{"formula": "AuRhSnS3", "sg": "Cmcm, no. 63", "case": "at T = 300 K", "xc": "DFT (r2SCAN)", "third-order force as a percentage of the second-order force for classical thermal displacements": 18, "percentage of the inverse lifetime of heat-carrying phonons due to four-phonon collisions": 20, "percent of lattice heat conduction due to interband phonon tunneling": 9}
{"formula": "NaPt3O4", "sg": "Pm-3n, no. 223", "xc": "DFT (r2SCAN)", "electronic DOS at the Fermi energy [per eV per atom]": 0.13}
{"formula": "ThIn2PbTe4", "sg": "P2/m, no. 10", "case": "Br_Te (next to 3 In, 2 Pb and 1 Th), substitution level 1/16", "xc": "hybrid DFT (HSE06)", "remark": "doubtful: a hybrid seldom loses a moment, so this one has probably kept a false state from its start", "calculated largest gap near EF [eV]": 0.832, "calculated energy gap between occupied and unoccupied states [eV]": 0.000, "total spin magnetic moment of the cell [μB]": 0.000, "largest on-site spin moment [μB]": 0.000}
{"formula": "trigonal CaMg2Sb2(10-11)/monoclinic Ca3V2O8(100)", "xc": "r2SCAN+rVV10", "W_sep [J m-2]": 0.868, "minimum distance across the interface d_min [angstrom]": 1.99, "dipole-induced potential shift at the interface [eV]": 0.612}